DFT results

crystal, space group, case, theory, formation energy [eV/atom], measured
Ca2TiSnO6, Fm-3m, -, MACE-MPA-0 (machine-learned potential), -2.73, -
K2Cr2HAsO10, P3221, -, r2SCAN, -1.75, -
CuC3N7H4, P-1, -, r²SCAN+rVV10, 0.24, -
LaYScGaC, Pmm2, 2 + 2 superlattice, r2SCAN, -0.56, -
VFe6Ge, P4/mmm, -, r2SCAN, -0.07, -
NaPS3, Immm, -, LDA, -0.61, -
KTaOI4, C2, -, r²SCAN+rVV10, -1.37, -
K2TbScTe4, P2/m, -, r²SCAN+rVV10, -1.56, -
CsCl-type YSb, Pm-3m, -, r2SCAN, -0.95, "YSb (NaCl type, Fm-3m): formation enthalpy = -50 kcal/mol"
Zn3N2, R-3c, -, HSE06, 0.13, Zn3N2 (Ia-3): formation enthalpy = -5.4 kcal/mol (298.15 K)
HgIn15O24, P1, -, r2SCAN, -1.73, -
ScHf3Ti2, Amm2, -, OFR2, 0.03, -
Ba5V5O14, P-3m1, -, r2SCAN, -2.97, -
L21 Co2NbAl, -, -, r2SCAN, -0.46, -
KNbO2, R3m, -, PBEsol, -2.22, -
Sr8Te3SeH8, C2/m, -, PET-OMat-S (machine-learned potential), -1.05, -
Li2CaNiH8, P-3m1, -, r2SCAN, -0.34, -
LaRhBi, P-62m, -, r2SCAN, -0.87, -
AgZnAl14, Amm2, -, r2SCAN, 0.03, -
Co3Mn3Ti2O16, Cm, -, r²SCAN+U, -1.78, -
La2Ir4GeSn3, P-4m2, -, PBEsol, -0.62, -
Ti6Os5Zn, P4/mmm, -, PBEsol, -0.62, -
Cs2LiVO4, Cmc21, -, r2SCAN, -2.45, -
CuMg14NiO16, Pmmm, -, r²SCAN+U, -2.78, -